| compound | symmetry | method | result |
|---|---|---|---|
| LiTl2CuSe4 (lithium thallium copper selenide) | I-4 | r2SCAN+rVV10 | single-axis rms displacement u_rms (Li, 0 K) 0.092 Å; single-axis rms displacement u_rms (Tl, 0 K) 0.041 Å; single-axis rms displacement u_rms (Cu, 0 K) 0.055 Å; single-axis rms displacement u_rms (Se, 0 K) 0.046 Å |
| Cs2Li14Pb3O14 (cesium lithium lead oxide) | Immm | r2SCAN | single-axis rms displacement u_rms (Cs, 0 K) 0.043 Å; single-axis rms displacement u_rms (Li, 0 K) 0.081 Å; single-axis rms displacement u_rms (Pb, 0 K) 0.028 Å; single-axis rms displacement u_rms (O, 0 K) 0.058 Å |